## Pb2MgS2Se (I4mm, no. 107)
PBEsol results
cell volume V (12 atoms): 294.5 Å³

## ordered Hf0.5Zr0.5N (P-6m2, no. 187)
PBEsol results
cell volume V: 46.39 Å³
number of atoms in the cell: 4

## CdLa2Si (Amm2, no. 38)
MACE-MPA-0 (machine-learned potential) results
cell volume V (Z = 2): 231.7 Å³

## PtP (R-3m, no. 166)
r2SCAN+rVV10 results
cell volume V (hexagonal axes, Z = 6): 196.1 Å³
volume per atom: 16.34 Å³

## BaIn4I6 (C2/m)
r2SCAN+rVV10 results
cell volume V: 976.1 Å³
number of atoms in the cell: 22

## rocksalt rubidium fluoride (Fm-3m, no. 225)
HSE06 results
cell volume V: 184.4 Å³
number of formula units Z: 4
volume per atom: 23.05 Å³

## CaB2C4 (Amm2, no. 38)
r2SCAN results
cell volume V: 158.6 Å³
number of formula units Z: 2

## In4P2AsSb (P3m1)
PBEsol results
cell volume V: 226.0 Å³
number of formula units Z: 1

## Sc3Y3C2 (C2, no. 5)
r2SCAN+SOC results
cell volume V: 360.9 Å³
number of formula units Z: 2

## Pu3K4CsO12 (C2/m, no. 12)
r2SCAN+U results
cell volume V (40 atoms): 682.4 Å³

## NbAlCr2Te6 (R3, no. 146)
PBEsol results
cell volume V (hexagonal axes): 711.3 Å³
number of atoms in the cell: 30

## YTiPt6 (P4/mmm)
r2SCAN results
cell volume V: 128.9 Å³
number of atoms in the cell: 8

## FeSn2 (I4/mcm)
r2SCAN results
cell volume V (Z = 4): 231.2 Å³

## GaBiSrO4 (Cmcm, no. 63)
r2SCAN results
cell volume V: 446.0 Å³
number of formula units Z: 4

## Cu3CaSi2 (P63/mmc, no. 194)
SevenNet-0 (machine-learned potential) results
cell volume V (Z = 2): 188.7 Å³

## AuLaGe2 (R-3m, no. 166)
LDA results
cell volume V (hexagonal axes): 249.8 Å³
number of formula units Z: 3

## YHSeS (Pm, no. 6)
LDA results
cell volume V (Z = 2): 166.7 Å³
volume per atom: 20.84 Å³

## MgTiN2 (R-3m)
PET-OMAD-S+D3(BJ) (machine-learned potential) results
cell volume V (hexagonal axes, 12 atoms): 113.1 Å³

## Ta2Ni (Fmmm)
rVV10 results
cell volume V: 192.9 Å³
number of formula units Z: 4

## WC-type tantalum carbide
r2SCAN results
cell volume V: 23.12 Å³
number of formula units Z: 1
volume per atom: 11.56 Å³

## cubic Laves phase Co2Y
PBEsol results
cell volume V: 349.3 Å³
number of atoms in the cell: 24

## tin tungstate (SnWO4) (Pmmn, no. 59)
r2SCAN results
cell volume V (12 atoms): 226.9 Å³
volume per atom: 18.91 Å³

## magnesium boron nitride (Mg3BN3) (P4/mmm, no. 123)
SevenNet-0 (machine-learned potential) results
cell volume V (7 atoms): 76.13 Å³
volume per atom: 10.88 Å³

## Zn5HgS3Se3 (P3m1, no. 156)
PBE results
cell volume V (12 atoms): 274.9 Å³
volume per atom: 22.91 Å³